Computed values

| crystal | symmetry | system | functional | surface electron affinity [eV] |
|---|---|---|---|---|
| La2ZnIrO6 | P21/c | (11-3) surface, ending in O over 3 O, from the bulk band edges | DFT-HSE06 | 3.8 |